DFT results

1. paralstonite barium calcium carbonate, T/K = 300: r²SCAN 100 × F_cubic/F_harmonic at classical thermal displacements 13
2. CuF4Ni in P21/c, T/K = 600: r²SCAN+U 100 × F_cubic/F_harmonic at classical thermal displacements 28, four-phonon percentage of the total scattering rate of heat-carrying phonons 17, 100 × κC/(κP + κC) 22
3. CrO4Sn in P21/c, T/K = 300: r²SCAN+U 100 × F_cubic/F_harmonic at classical thermal displacements 13, four-phonon percentage of the total scattering rate of heat-carrying phonons 3, 100 × κC/(κP + κC) 2
4. LiCdBO3 (lithium cadmium borate) in P-1, T/K = 600: r²SCAN 100 × F_cubic/F_harmonic at classical thermal displacements 22, four-phonon percentage of the total scattering rate of heat-carrying phonons 21, 100 × κC/(κP + κC) 15
5. MnO11P4 in P21/c, T/K = 300: r²SCAN+U 100 × F_cubic/F_harmonic at classical thermal displacements 13
6. Ba2Cu2S5U in C2/m, T/K = 300: r²SCAN 100 × F_cubic/F_harmonic at classical thermal displacements 22, four-phonon percentage of the total scattering rate of heat-carrying phonons 10, 100 × κC/(κP + κC) 6
7. AgScP2O7 in P21/c, at 300 K: r²SCAN 100 × F_cubic/F_harmonic at classical thermal displacements 14, 100 × κC/(κP + κC) 53
8. half-Heusler PdSnTi, T/K = 600: r²SCAN 100 × F_cubic/F_harmonic at classical thermal displacements 22, four-phonon percentage of the total scattering rate of heat-carrying phonons 9, 100 × κC/(κP + κC) 1
9. In2AsP in P-4m2, at 300 K: r²SCAN+rVV10 100 × F_cubic/F_harmonic at classical thermal displacements 18, four-phonon percentage of the total scattering rate of heat-carrying phonons 32, 100 × κC/(κP + κC) 0.00
10. Ba3Ge2B6O16 in P-1, at 600 K: r²SCAN 100 × F_cubic/F_harmonic at classical thermal displacements 19, four-phonon percentage of the total scattering rate of heat-carrying phonons 34, 100 × κC/(κP + κC) 50
11. Ca2Al2Se5 in P-3m1, at 300 K: r²SCAN+rVV10 100 × F_cubic/F_harmonic at classical thermal displacements 19, four-phonon percentage of the total scattering rate of heat-carrying phonons 8, 100 × κC/(κP + κC) 1
12. N7P3Sr3 in P2/c, T/K = 300: r²SCAN 100 × F_cubic/F_harmonic at classical thermal displacements 12, four-phonon percentage of the total scattering rate of heat-carrying phonons 7, 100 × κC/(κP + κC) 6
13. SiTe4Zn2 in I-42m, T/K = 300: r²SCAN+rVV10 100 × F_cubic/F_harmonic at classical thermal displacements 19, four-phonon percentage of the total scattering rate of heat-carrying phonons 9, 100 × κC/(κP + κC) 1
14. L10 PtV, T/K = 600: r²SCAN 100 × F_cubic/F_harmonic at classical thermal displacements 19, four-phonon percentage of the total scattering rate of heat-carrying phonons 13, 100 × κC/(κP + κC) 1
15. Ca2FeNbO6 in P21/c, T/K = 600: r²SCAN+U 100 × F_cubic/F_harmonic at classical thermal displacements 21, four-phonon percentage of the total scattering rate of heat-carrying phonons 14, 100 × κC/(κP + κC) 34
16. lithium niobite (LiNbO2), T/K = 300: r²SCAN 100 × F_cubic/F_harmonic at classical thermal displacements 12, four-phonon percentage of the total scattering rate of heat-carrying phonons 15, 100 × κC/(κP + κC) 1